Calculated properties

According to DFT (r2SCAN), Zr2Ni2In (P4/mbm, No. 127) has a net magnetic moment μ of 0.00 μB per atom.
At the r²SCAN+U level, Ag2HfVO5 (Pna21, No. 33) shows a net magnetic moment μ of 0.00 μB per atom.
According to r²SCAN+U, La3VO6 (Cmc21, No. 36) has a net magnetic moment μ of 0.20 μB per atom.
According to hybrid DFT (HSE06), CaGeN2 (Pca21) has a net magnetic moment μ of 0.00 μB per atom.